Calculated properties

β-ZrSi, +1.5% axial strain in the [100] direction | HSE06 | theoretical band gap 0.0 eV; vs observed: unstrained ZrSi (phase not stated): band gap 0 eV (metallic, no gap)
BeSnP₂ (P4̄m2, tetragonal) | DD-r²SCANH with spin-orbit coupling | theoretical band gap 1.2 eV
Ba₂LaGaSe₅ (Cmc2₁, orthorhombic) | HSE06 | theoretical band gap 1.8 eV
CeAc₂N₃ (Cmc2₁, orthorhombic) | HSE06 | theoretical band gap 1.1 eV
PbS₂ (I4/mcm, tetragonal) | LC-ωPBE | theoretical band gap 5.2 eV
(1 0 0)-oriented In₃AsSSe₂ surface (Pmn2₁, orthorhombic), film thickness 4.1 Å | r²SCAN+D3(BJ)-ATM | theoretical band gap 2.3 eV
Rb₂VPoSe₂ (C2/m, monoclinic) | HSE06 | theoretical band gap 1.6 eV
LiNiAsO4 (P2/c) | r²SCAN+U | theoretical band gap 2.8 eV
SrCa₂CdO₄ (Cmmm, orthorhombic) | HSE06 | theoretical band gap 4.0 eV
Sc₂CuSe (P4/nmm, tetragonal) | HSE06 | theoretical band gap 0.0 eV
La₅Ag₂Ga₂ (Cmce, orthorhombic) | r²SCAN | theoretical band gap 0.0 eV
CuAsF₆ (Fm3̄m, cubic) | HSE06 | theoretical band gap 1.0 eV
CsTaBr₆ (F4̄3m, cubic) | r²SCAN+rVV10 | theoretical band gap 2.1 eV
MnGeOTe (P2₁/m, monoclinic) | HSE06 | theoretical band gap 1.3 eV
Y₈CSe₄S₃ (R3̄m, rhombohedral) | HSE06 | theoretical band gap 0.0 eV
Mn₂ZrSnO₆ (R3, rhombohedral) | HSE06 | theoretical band gap 3.7 eV
AgMn₄O₈ (Cm, monoclinic) | HSE06 | theoretical band gap 1.6 eV
NaAg₄F₅ (I4/m, tetragonal) | DD-RSH-CAM with spin-orbit coupling | theoretical band gap 3.2 eV
Tl₂CrV₂Se₆ (C2/m, monoclinic) | r²SCAN | theoretical band gap 0.0 eV
Y2FeRu5B2 (P4/mbm) | HSE06 | theoretical band gap 0.0 eV
Rb₂LiIrBr₆ (P3̄m1, trigonal), with the lattice vectors of Cs₂LiIrBr₆ | HSE06 | theoretical band gap 3.1 eV
KIrS₂ (P3m1, trigonal) | evGW0@r²SCAN | theoretical band gap 2.0 eV
Pd₅SbGe (P4/mmm, tetragonal) | r²SCAN | theoretical band gap 0.0 eV
Pb2US4I (C2/m) | HSE06 | theoretical band gap 1.6 eV
Rb₂KCuO₂ (Pnnm, orthorhombic) | r²SCAN | theoretical band gap 1.7 eV
PbSn₂WSe₅ (Pc, monoclinic) | HSE06+D3 | theoretical band gap 0.7 eV
LiPtSn (F4̄3m, cubic) | HSE06 | theoretical band gap 0.0 eV
CeYO₂Br₂ (P4mm, tetragonal) | HSE06 | theoretical band gap 3.5 eV
RbLiAg₂Br₄ (I222, orthorhombic) | HSE06 | theoretical band gap 2.5 eV
RhCu₃ (Pmmm, orthorhombic), with the lattice vectors of AuCu₃ | LDA | theoretical band gap 0.0 eV
Nb₃N (P6̄m2, hexagonal), with the lattice vectors of Re₃N | HSE06 | theoretical band gap 0.0 eV
stannite CuZn₂InS₄ (I4̄2m, tetragonal) | DD-r²SCANH with spin-orbit coupling | theoretical band gap 2.3 eV